DFT results

Fe$_4$InSb$_{12}$ [Im-3] by r2SCAN → sizes of spin moments (with spin-orbit coupling, Fe) 1.73 μB
Y6MoO12 [R-3], holes by HSE06 + spin-orbit coupling → Seebeck coefficient at 900 K (doping 1e+18 per cm³) 849 μV/K, Seebeck coefficient at 900 K (doping 1e+19 per cm³) 650 μV/K, Seebeck coefficient at 900 K (doping 1e+20 per cm³) 452 μV/K, Seebeck coefficient at 900 K (doping 1e+21 per cm³) 252 μV/K
Rh3Bi2S2 [I213] by r2SCAN → volume 20.1 Å³ per atom
La$_2$MnPd$_4$Ge$_3$ [P-4m2] by r2SCAN (remark: metallic, and in good metals electrons carry most of the heat) → bulk over shear modulus 3.56, longitudinal sound speed 4.30 km/s, transverse sound speed 1.94 km/s, mean sound speed 2.19 km/s, Debye temperature 242 K, minimum lattice thermal conductivity 0.63 W/(m K)
Ni$_{12}$Pt$_2$Si$_7$ [P-6], neutral platinum vacancy (V$_{\mathrm{Pt}}$), in the platinum-rich limit by PBEsol → defect formation energy 0.94 eV
NaAcOCl$_2$ [P4/nmm] by r2SCAN + spin-orbit coupling → valence spin splitting 0.00 meV, valence spin splitting coefficient α 0.00 eV Å, conduction spin splitting 0.00 meV, conduction spin splitting coefficient α 0.00 eV Å
Mn$_2$NbV$_3$(PO$_4$)$_6$ [P1] by r2SCAN+U → electrons per atom (filled shells, Mn 3d) 5.1, band centre from the valence band top (filled shells, Mn 3d) -3.38 eV, electrons per atom (filled shells, Nb 4d) 2.5, band centre from the valence band top (filled shells, Nb 4d) -6.68 eV, electrons per atom (filled shells, V 3d) 3.0, band centre from the valence band top (filled shells, V 3d) -2.38 eV
LaAl$_3$H$_{12}$ [R-3m] by r2SCAN → field gradient Vzz (La) 1.95 ×10²¹ V/m², field gradient's asymmetry (La) 0.00, quadrupole coupling size (La) 9.72 MHz, highest NQR line (La) 2.08 MHz, field gradient Vzz (Al) -5.76 ×10²¹ V/m², field gradient's asymmetry (Al) 0.21